{"compound": "hexagonal GaTaW11Se6S18", "space_group": "P6_3/mcm", "method": "r²SCAN+rVV10", "net moment per formula unit [μB]": 0.00}
{"compound": "orthorhombic CoNi2In5", "space_group": "C222", "method": "r2SCAN", "remark": "the magnetic order is undecided", "net moment per formula unit [μB]": 1.56}